First-principles data

## K2Co2(SO4)3 (space group P2_12_12_1, orthorhombic)
r2SCAN+U results
calculated E_gap: 3.55 eV

## HfGa2-type TiAl2, +0.75% biaxial strain in the (001) plane
LDA results
calculated E_gap: 0.00 eV